Sr8PtSi2O14 (C2, no. 5), missing oxygen atom (v_{O}), direct coordinates 0.04 0.5 0.76, Wyckoff symbol 4c; r2SCAN with HSE06 band edges (remark: further charges may be stable); full width at half maximum of the emission band at 300 K for electron capture at charge +1: 0.60 eV
YCu3(OH)6Cl3 (P-3m1), at 300 K; r²SCAN; κ_lat: 2.3 W/(m·K); lattice thermal conductivity κ_pure of isotopically pure material: 2.3 W/(m·K); κ_ph with boundary scattering for 100 nm grains: 1.9 W/(m·K); lattice component of thermal diffusivity: 1.0 mm²/s; ρc_v: 2.31 MJ/(m³ K)
MnCo5Al4 (P4/mmm, no. 123); GGA-PBEsol; electrical resistivity at 300 K: 12.0 μΩ cm
Mg2IrAl3 (R-3m, no. 166); r²SCAN; interband ε_2 at 0.5 eV: 50; interband ε_2 at 0.75 eV: 30; interband ε_2 at 1 eV: 30; interband ε_2 at 1.25 eV: 33; interband ε_2 at 1.5 eV: 31; interband ε_2 at 2 eV: 26
Ca3SeO6 (R-3, no. 148), T = 300 K; r²SCAN; ω at 50% κ_ph accumulation: 72 cm^-1; ω at 90% κ_ph accumulation: 156 cm^-1
Lu2Ti2O5Se2 (I4/mmm, no. 139); r²SCAN; minimum Ti–O interatomic distance: 1.80 angstrom; minimum Lu–O interatomic distance: 2.39 angstrom; minimum Lu–Se interatomic distance: 2.87 angstrom
MgZn4S3Se2 (R3m), +3.6% uniaxial strain along [1-100], other dimensions held; r²SCAN; lowest optical-branch frequency at the BZ center (negative for an imaginary mode): 40.82 cm^-1
Cu3Au7Al2 (P-1, no. 2); r²SCAN; density of states at the Fermi level with spin-orbit coupling: 0.26 per eV per atom
orthorhombic SrZrO3 (Pnma, no. 62); GW (G0W0@r2SCAN); theoretical direct band gap: 5.93 eV; quasiparticle residue at the top of the valence band: 0.76; Z_CBM: 0.82; theoretical band gap in the presence of spin-orbit coupling: 5.89 eV; theoretical lowest direct bandgap including spin-orbit interaction: 5.93 eV
NbMo2Al (Ama2), on the lattice of WMo2Al; GGA-PBEsol; electronic density of states near the Fermi level (within about 0.2 eV): 0.661 states/eV per atom
Mg8IrPt2 (C2/m, no. 12); r²SCAN; bandwidth of hyperbolic dispersion: 0.00 eV; mean interband ε″ (800–2500 nm): 38
PtSn(10-10) [P63/mmc] grown on Ta(110) [Im-3m]; r2SCAN+rVV10; separation work: 3.18 J m⁻²; shortest film–substrate distance: 2.69 angstrom; ΔΦ (PtSn relative to Ta): -0.46 eV